VMo in Cmmm; r²SCAN; bare plasma frequency ωpl 7.38 eV; √⟨v_F²⟩ 6.08 ×10⁵ m/s; bulk resistivity × electron mean free path 5.99 ×10⁻¹⁶ Ω m²; minimum plasma frequency 6.91 eV; largest principal value of ωp 7.85 eV; electrical resistivity times electron mean free path (ρ·λ) for transport along the best axis 5.41 ×10⁻¹⁶ Ω m²
B1 YBi; r2SCAN+rVV10; incompressibility 60 GPa